{"formula": "LaYCo", "sg": "Cm", "xc": "r2SCAN meta-GGA", "energy above the hull (EAH) [meV atom⁻¹]": 78, "cohesive energy per atom [eV/atom]": 4.26, "density of states at the Fermi level [per eV per atom]": 0.76, "unrenormalised electronic heat capacity coefficient [mJ/(mol K²)]": 5.37, "mass density [g/cm³]": 5.92}